Computed values

Ba3Ga4Zn4 (Immm, No. 71) | r2SCAN meta-GGA | orbital-resolved DOS at E_F for Ba 5d (eV⁻¹ per Ba atom): 0.80 | orbital-resolved DOS at E_F for Zn 3d (eV⁻¹ per Zn atom): 0.014 | orbital-resolved DOS at E_F for Ga 4s (eV⁻¹ per Ga atom): 0.029 | orbital-resolved DOS at E_F for Ga 4p (eV⁻¹ per Ga atom): 0.95
BaAgSn3 (I4mm) | r2SCAN meta-GGA | orbital-resolved DOS at E_F for Ba 5d (eV⁻¹ per Ba atom): 0.16 | orbital-resolved DOS at E_F for Ag 4d (eV⁻¹ per Ag atom): 0.037 | orbital-resolved DOS at E_F for Sn 5s (eV⁻¹ per Sn atom): 0.045 | orbital-resolved DOS at E_F for Sn 5p (eV⁻¹ per Sn atom): 0.27
CuNi6Zr2 (C2/m, No. 12) | r2SCAN meta-GGA | orbital-resolved DOS at E_F for Zr 4d (eV⁻¹ per Zr atom): 0.68 | orbital-resolved DOS at E_F for Ni 3d (eV⁻¹ per Ni atom): 0.62 | orbital-resolved DOS at E_F for Cu 3d (eV⁻¹ per Cu atom): 0.15
NiSe3Te (C2/m, No. 12) | r2SCAN meta-GGA | orbital-resolved DOS at E_F for Ni 3d (eV⁻¹ per Ni atom): 0.68 | orbital-resolved DOS at E_F for Te 5s (eV⁻¹ per Te atom): 0.016 | orbital-resolved DOS at E_F for Te 5p (eV⁻¹ per Te atom): 0.42 | orbital-resolved DOS at E_F for Se 4p (eV⁻¹ per Se atom): 0.31
FeRh2Ti3 (Cmmm, No. 65) | r2SCAN meta-GGA | orbital-resolved DOS at E_F for Ti 3d (eV⁻¹ per Ti atom): 0.83 | orbital-resolved DOS at E_F for Fe 3d (eV⁻¹ per Fe atom): 0.47 | orbital-resolved DOS at E_F for Rh 4d (eV⁻¹ per Rh atom): 0.42
Y2GeSi (Pmc21) | r2SCAN meta-GGA | orbital-resolved DOS at E_F for Y 4d (eV⁻¹ per Y atom): 0.64 | orbital-resolved DOS at E_F for Ge 4s (eV⁻¹ per Ge atom): 0.011 | orbital-resolved DOS at E_F for Ge 4p (eV⁻¹ per Ge atom): 0.15 | orbital-resolved DOS at E_F for Si 3p (eV⁻¹ per Si atom): 0.15
CaS6Y4 (Cmcm, No. 63) | r2SCAN meta-GGA | orbital-resolved DOS at E_F for Ca 3d (eV⁻¹ per Ca atom): 0.062 | orbital-resolved DOS at E_F for Y 4d (eV⁻¹ per Y atom): 0.63 | orbital-resolved DOS at E_F for S 3p (eV⁻¹ per S atom): 0.058
AlHf2Pd (P4/nmm, No. 129) | r2SCAN meta-GGA | orbital-resolved DOS at E_F for Hf 5d (eV⁻¹ per Hf atom): 0.74 | orbital-resolved DOS at E_F for Pd 4d (eV⁻¹ per Pd atom): 0.29 | orbital-resolved DOS at E_F for Al 3p (eV⁻¹ per Al atom): 0.36
Ba2NPtRh (P4/mmm, No. 123) | r2SCAN+rVV10 | orbital-resolved DOS at E_F for Ba 5d (eV⁻¹ per Ba atom): 0.051 | orbital-resolved DOS at E_F for Rh 4d (eV⁻¹ per Rh atom): 0.11 | orbital-resolved DOS at E_F for Pt 5d (eV⁻¹ per Pt atom): 0.038 | orbital-resolved DOS at E_F for N 2p (eV⁻¹ per N atom): 0.064
HfN2Sc (P4/mmm, No. 123) | r2SCAN meta-GGA | orbital-resolved DOS at E_F for Sc 3d (eV⁻¹ per Sc atom): 0.31 | orbital-resolved DOS at E_F for Hf 5d (eV⁻¹ per Hf atom): 0.36 | orbital-resolved DOS at E_F for N 2p (eV⁻¹ per N atom): 0.071
Br2Cu2O4Yb3 (I4/mmm, No. 139) | r2SCAN+rVV10 | orbital-resolved DOS at E_F for Yb 5d (eV⁻¹ per Yb atom): 0.034 | orbital-resolved DOS at E_F for Yb 4f (eV⁻¹ per Yb atom): 4.13 | orbital-resolved DOS at E_F for Cu 3d (eV⁻¹ per Cu atom): 0.29 | orbital-resolved DOS at E_F for O 2p (eV⁻¹ per O atom): 0.13 | orbital-resolved DOS at E_F for Br 4p (eV⁻¹ per Br atom): 0.015
Hf4O (Fdd2) | r2SCAN meta-GGA | orbital-resolved DOS at E_F for Hf 5d (eV⁻¹ per Hf atom): 0.46 | orbital-resolved DOS at E_F for O 2p (eV⁻¹ per O atom): 0.024
CoSe4V (Pmn21, No. 31) | r2SCAN+rVV10 | orbital-resolved DOS at E_F for Co 3d (eV⁻¹ per Co atom): 0.13 | orbital-resolved DOS at E_F for V 3d (eV⁻¹ per V atom): 0.71 | orbital-resolved DOS at E_F for Se 4p (eV⁻¹ per Se atom): 0.20
Ga2Ni3PtSc2 (P3m1, No. 156) | r2SCAN meta-GGA | orbital-resolved DOS at E_F for Sc 3d (eV⁻¹ per Sc atom): 0.74 | orbital-resolved DOS at E_F for Ni 3d (eV⁻¹ per Ni atom): 0.48 | orbital-resolved DOS at E_F for Pt 5d (eV⁻¹ per Pt atom): 0.23 | orbital-resolved DOS at E_F for Ga 4s (eV⁻¹ per Ga atom): 0.035 | orbital-resolved DOS at E_F for Ga 4p (eV⁻¹ per Ga atom): 0.72
AgGe2NiSr (I-4m2, No. 119) | r2SCAN meta-GGA | orbital-resolved DOS at E_F for Sr 4d (eV⁻¹ per Sr atom): 0.46 | orbital-resolved DOS at E_F for Ni 3d (eV⁻¹ per Ni atom): 1.00 | orbital-resolved DOS at E_F for Ag 4d (eV⁻¹ per Ag atom): 0.11 | orbital-resolved DOS at E_F for Ge 4s (eV⁻¹ per Ge atom): 0.045 | orbital-resolved DOS at E_F for Ge 4p (eV⁻¹ per Ge atom): 0.49
Ag3Y (Pmmn, No. 59) | r2SCAN meta-GGA | orbital-resolved DOS at E_F for Y 4d (eV⁻¹ per Y atom): 0.86 | orbital-resolved DOS at E_F for Ag 4d (eV⁻¹ per Ag atom): 0.038